Simulation summary

Compound  Space group  Functional  Electron mass within layers [m_e]  Electron density of states mass [m_e]  Effective density of conduction states at 300 K [per cm³]  Distance to the next conduction band [eV]  Hole mass [m_e]  Hole mass within layers [m_e]
AuAgCl2  C2/m  r2SCAN+rVV10  0.69  1.2  3.2e+19  1.03  1.2  1.0
RbSbH2Br8  P-1  r2SCAN+rVV10  4.4  4.5  2.4e+20  3.30  2.7  3.5
ScI2Br  Immm  r2SCAN+rVV10  0.70  2.0  7.1e+19  0.35  0.89  0.89